Simulation summary

According to HSE06+SOC, Hg2Cd2ZnSe5 (I-4m2) has a Seebeck coefficient S (undoped, DOS scattering, 600 K) of -558 μV/K and a Seebeck coefficient S (undoped, DOS scattering, 900 K) of -362 μV/K.
At the HSE06+SOC level, ZrPtGe (Pnma) shows a Seebeck coefficient S (undoped, DOS scattering, 300 K) of -19 μV/K, a Seebeck coefficient S (undoped, DOS scattering, 600 K) of -31 μV/K and a Seebeck coefficient S (undoped, DOS scattering, 900 K) of -35 μV/K.